PBEsol+DMFT predicts that the cobalt niobium germanide Co2Nb3Ge4 [C2/m, monoclinic] (cell parameters taken from Co2Hf3Ge4) has a largest persistent d-electron local moment in the paramagnet of 0.322 μB, an instantaneous d-shell moment (maximum over sites) of 1.782 μB and a quasiparticle mass enhancement of 1.418.

PBEsol+DMFT predicts that TlMnSbI6 [P312, trigonal] has a largest persistent d-electron local moment in the paramagnet of 4.868 μB and an instantaneous d-shell moment (maximum over sites) of 4.881 μB.

PBEsol+DMFT gives the Fe-Pt-Ni compound Fe3PtNi2 [Cmmm, orthorhombic] a largest persistent d-electron local moment in the paramagnet of 2.299 μB and an instantaneous d-shell moment (maximum over sites) of 2.625 μB.

PBEsol+DMFT predicts that the Ni-Pt compound NiPt3 [Pmmm, orthorhombic] has a largest persistent d-electron local moment in the paramagnet of 0.374 μB, an instantaneous d-shell moment (maximum over sites) of 1.056 μB and a quasiparticle mass enhancement of 1.347.

PBEsol+DMFT gives the titanium tantalum molybdenum oxide TiTaMo2O6 [R3, rhombohedral] a largest persistent d-electron local moment in the paramagnet of 1.387 μB and an instantaneous d-shell moment (maximum over sites) of 2.047 μB.

PBEsol+DMFT predicts that a neutral Cr vacancy (site 3 of 3) in CsCr5S8 [C2/m] (28-atom cell) (remark: not the ground state) has a largest persistent d-electron local moment in the paramagnet of 3.054 μB and an instantaneous d-shell moment (maximum over sites) of 3.289 μB.

PBEsol+DMFT predicts that the V_Mn[0] defect in rubidium manganese fluoride Rb2MnF5 [P4/mmm, tetragonal] (32-atom simulation cell) has a largest persistent d-electron local moment in the paramagnet of 3.923 μB and an instantaneous d-shell moment (maximum over sites) of 3.995 μB.

PBEsol+DMFT gives the Cr-Fe compound Cr2Fe [Fmmm, orthorhombic] a largest persistent d-electron local moment in the paramagnet of 1.254 μB, an instantaneous d-shell moment (maximum over sites) of 2.088 μB and a quasiparticle mass enhancement of 2.595.